Computed values

Pt$_{12}$Pd$_3$Mo in P4/mmm, no. 123; r2SCAN meta-GGA; bare plasma frequency ω$_{pl}$: 4.20 eV; v$_F$,rms: 2.73 ×10⁵ m/s; figure of merit ρ$_{0λ}$: 9.11 ×10⁻¹⁶ Ω m²; lowest plasma frequency ω$_p$: 2.63 eV; max. plasma freq.: 4.80 eV; resistivity–mean free path product along the best axis: 7.33 ×10⁻¹⁶ Ω m²
InP3O9 in Cc; r2SCAN meta-GGA; bulk modulus B: 47.1 GPa
InRh$_5$Mg$_4$ in P4/mmm, no. 123; r2SCAN meta-GGA; formation energy: -0.50 eV per atom
PtC$_2$N$_2$H$_8$Cl$_2$ in P$\bar{1}$, no. 2; r2SCAN+rVV10; formation energy relative to the convex hull: 158 meV atom⁻¹; crystal binding energy relative to isolated atoms: 3.90 eV per atom; calculated density: 3.61 g/cm³; energy of formation including the spin-orbit interaction: -0.403 eV per atom
BeSiAsP in I2$_1$2$_1$2$_1$, no. 24, Li$_{\mathrm{Be}}$, optimal growth conditions for forming the defect; r2SCAN with HSE06 band edges; E$_{form}$ at the VBM (q = 0): 1.69 eV; E$_{form}$ at the VBM (q = -1): 1.75 eV
AlNb$_3$P$_6$O$_{24}$ in R3, no. 146; r2SCAN meta-GGA; Frohlich coupling strength for holes: 7.25; effective longitudinal optical phonon frequency: 92 meV
Rh$_2$ZrLa in P4/mmm, no. 123; r2SCAN meta-GGA; L* (CIELAB colour): 77; CIELAB a*: -1; b* coordinate in CIELAB colour space: 9; metric chroma C*$_{ab}$: 10
C$_6$H$_7$Br$_2$NO in P2$_1$/c, no. 14; r2SCAN+rVV10 shifted to the HSE06 gap; n (λ = 589 nm, E at 32° to c): 1.61; n$_b$(589 nm): 1.72; n(589 nm) at 50° from the a axis: 1.79
VWN in P4/nmm; r2SCAN meta-GGA; DOS at E$_F$ with SOC: 0.43 per eV per atom; cohesive energy per atom with spin-orbit coupling (SOC): 6.38 eV per atom
Fm-3m CaO(100) on Fddd InOF(011); r2SCAN+rVV10; interfacial work of separation: 1.00 J/m^2; shortest interfacial contact distance: 2.21 Å; dipole-induced potential shift at the interface: -1.24 eV
NiCrO$_4$·H$_2$O in C2/c, no. 15, calculated at 300 K; r2SCAN+U; cutoff frequency for 50% of the phonon heat transport in 100 nm grains: 76 1/cm; cutoff frequency for 90% of the phonon heat transport in 100 nm grains: 197 1/cm
CrNi2Rh3 in Cmmm; r2SCAN meta-GGA; average Bader volume of Cr: 9.7 Å³; average Bader volume of Ni: 10.7 Å³; average Bader volume of Rh: 15.1 Å³